1. tetragonal Al1 Ga2 P2 Sb1 (I-4m2), pressure: 3 GPa: TM computed lowest direct band-gap energy E$_{dir}$ 0.681 eV
2. trigonal barium silver selenide BaAg$_{2}$Se$_{2}$ (P-3m1), CB electrons: HSE06+SOC thermopower S with 1e+18 carriers/cm³ at room temperature -264 μV K⁻¹, thermopower S with 1e+19 carriers/cm³ at room temperature -100 μV K⁻¹, thermopower S with 1e+20 carriers/cm³ at room temperature -27 μV K⁻¹